PBEsol predicts that ordered Hf<sub>0.5</sub>Ti<sub>0.5</sub>Si<sub>2</sub> [Amm2, orthorhombic] has a volume of the conventional unit cell of 180.0 Å³, a number of atoms in the cell of 12 and a volume per atom of 15.00 Å³. LDA gives Sn<sub>2</sub>Zn<sub>2</sub>Rb<sub>3</sub>Cs [Pm, monoclinic] a cell volume V of 284.6 Å³ and a number of formula units Z of 1. r2SCAN gives Mn<sub>3</sub>O<sub>5</sub> [P-1, triclinic] a cell volume V (Z = 2) of 166.6 Å³. LDA gives Ga5PAs4 [I-4] a unit cell volume of 431.5 Å³ and a number of formula units Z of 2. r2SCAN predicts that W2CoPt [I4/mmm] has a unit cell volume (8 atoms) of 113.0 Å³ and a volume per atom of 14.12 Å³. PBEsol predicts that rock-salt NaBr has a unit cell volume of 208.2 Å³ and a number of atoms in the cell of 8. r2SCAN+rVV10 predicts that C<sub>20</sub>H<sub>20</sub>Cl<sub>2</sub>CoN<sub>4</sub>O<sub>10</sub> [P-1, triclinic] has a unit cell volume (Z = 1) of 561.4 Å³. MACE-MPA-0 (machine-learned potential) predicts that Sn<sub>2</sub>FeCrCu<sub>4</sub>S<sub>8</sub> [I-4m2, tetragonal] has a conventional cell volume (32 atoms) of 654.0 Å³. r2SCAN predicts that PaLaN<sub>2</sub>Te [I4mm, tetragonal] has a unit-cell volume (Z = 2) of 211.4 Å³. r2SCAN+U predicts that ReMo<sub>2</sub>MnLiO<sub>11</sub> [P3, trigonal] has a unit cell volume (Z = 1) of 335.5 Å³. rVV10 gives USeO5 [P21/m] a cell volume (Z = 2) of 214.3 Å³. PBE gives WCrFe4 [P-3m1] a cell volume V of 140.2 Å³ and a number of atoms in the cell of 12. r2SCAN gives L12 Cu3Al [Pm-3m] a cell volume V of 48.37 Å³ and a number of formula units Z of 1. HSE06 predicts that Hf4TaW3Si4 [I-42m] has a unit cell volume of 408.5 Å³ and a number of atoms in the cell of 24. r2SCAN+rVV10 gives C<sub>14</sub>H<sub>14</sub>O<sub>3</sub>P<sub>2</sub>S [P-1, triclinic] a cell volume V (Z = 2) of 694.3 Å³ and a volume per atom of 10.21 Å³. PET-MAD-S 1.6+D3(BJ) (machine-learned potential) gives AuRb<sub>2</sub>Cs<sub>2</sub>Br<sub>3</sub> [Cmmm, orthorhombic] a unit cell volume of 701.8 Å³ and a number of formula units Z of 2.